First-principles data

tetragonal Al₂PI₂Br [No. 122], Te_{I} by the study of a defect (r2SCAN, against HSE06's band edges) => defect formation energy E_f (E_F at midgap, most favorable chemical potentials) 0.79 eV
monoclinic AuGaSe₂ [No. 5] by r2SCAN+rVV10 => ΔH_f -0.32 eV atom⁻¹
D019 Fe₃Ga by r2SCAN => slope of ln(magnetic moment) vs. ln(volume) 0.65, hydrostatic bulk modulus 152 GPa
triclinic C₂H₈NNaO₆P₂ [No. 2] by r2SCAN+rVV10 => average net Bader charge per Na atom 0.90 e, average net Bader charge per C atom -0.43 e, average net Bader charge per P atom 3.64 e, average net Bader charge per O atom -1.53 e, average net Bader charge per N atom -1.17 e, average net Bader charge per H atom 0.38 e
cubic ScNiCuIn [No. 216] by r2SCAN => average net Bader charge per Sc atom 1.52 e, average net Bader charge per Ni atom -0.84 e, average net Bader charge per Cu atom -0.59 e, average net Bader charge per In atom -0.09 e
orthorhombic LiRuO₂ [No. 58] by HSE06 => calculated E_gap 0.00 eV
Ge (100)/Si (100) interface, coincidence cell 2 by r2SCAN+rVV10 with HSE06 band edges => VBO (Ge − Si) 0.822 eV, CBO (Ge − Si) 0.377 eV [experiment: the interface of Ge with Si: valence band offset = 0.78 eV (in size, unstrained, derived from SiGe alloy core levels assumed as reference, spatially resolved EELS); the interface of Si with Ge: conduction band offset = 0.05 eV (in size, (001) face, Ge deposited by CVD on (001) Si, probably not pseudomorphic, reverse-bias capacitance)]
rhombohedral Ca₂Hf₇O₁₆ [No. 148], Vac_{Ca} by r2SCAN with HSE06 band edges => unpaired-electron count n_unp at a net charge of +2 2, unpaired-electron count n_unp at a net charge of +1 1, unpaired-electron count n_unp at a net charge of 0 0.00, unpaired-electron count n_unp at a net charge of -1 1, unpaired-electron count n_unp at a net charge of -2 0.00
rhombohedral GeTe, Te_{Ge}, in the growth limit that most favours this defect by r2SCAN+rVV10 with HSE06 band edges (remark: further charges may be stable) => formation energy E_f of the defect with charge +2 for a Fermi level at the top of the valence band 0.70 eV, formation energy E_f of the defect with charge +1 for a Fermi level at the top of the valence band 0.91 eV, formation energy E_f of the defect with charge 0 for a Fermi level at the top of the valence band 1.12 eV
rhombohedral Ca₂SBr₂ [No. 166] by r2SCAN+rVV10 shifted to the HSE06 gap => n_⊥c (λ = 589 nm) 1.95, n_c(589 nm) 1.93
KTlAgCl6 [C2] by r2SCAN+rVV10 => energy above the hull (EAH) 34 meV atom⁻¹, cohesive energy per atom 2.71 eV atom⁻¹, mass density 3.62 g/cm3, formation energy per atom including spin-orbit coupling -1.110 eV atom⁻¹
tetragonal GdZrSb [No. 139] by r2SCAN+rVV10 => calculated E_gap 0.00 eV
monoclinic FeNbTe₃ [No. 11], evaluated at temperature T = 600 K by r2SCAN+rVV10 => lattice thermal conductivity along the a axis within a single 100 nm grain 0.56 W/mK, κ_L ∥ b (within one 100 nm grain) 3.0 W/mK, intragrain lattice thermal conductivity along c for a grain size of 100 nm 1.6 W/mK
tetragonal Ti₅FeOs₂O [No. 123] by Meep, on r2SCAN => wire-grid PER at 365 nm 41.0 dB, wire-grid polarizer transmittance at 365 nm 64 %
rhombohedral ZnGeSe₂ [No. 160] by r2SCAN+rVV10 => ratio of bulk to shear moduli (K/G) 2.22, longitudinal sound velocity 3.87 km s⁻¹, S-wave velocity V_S 2.05 km s⁻¹, average sound velocity 2.29 km s⁻¹, Θ_D 238 K, minimum lattice thermal conductivity κ_min 0.54 W/mK
rhombohedral NiPd₂Sn₄ [No. 166] by r2SCAN => Fermi-level density of states g(E_F) in the presence of SOC 0.34 per eV per atom